Simulation summary

## Mg2PN3 (Cmc21)
r2SCAN results
single-crystal elastic constant C11: 316 GPa
single-crystal elastic constant C12: 112 GPa
single-crystal elastic constant C13: 102 GPa
single-crystal elastic constant C22: 294 GPa
single-crystal elastic constant C23: 117 GPa
single-crystal elastic constant C33: 210 GPa

## BaAl4S7 (Pmn21), hydrogen interstitial
DD-RSH-CAM results
trap level Et − Ev (+/−): 2.90 eV
trap depth Ec − Et (+/−): 2.03 eV

## Am4CmN5 (I4/m)
r2SCAN results
computed energy gap Eg in the insulating spin channel: 1.45 eV

## Hf3GaC (Pm-3m)
LDA results
lowest q = 0 optical phonon frequency ν_opt (minus sign if imaginary): 113.3 cm⁻¹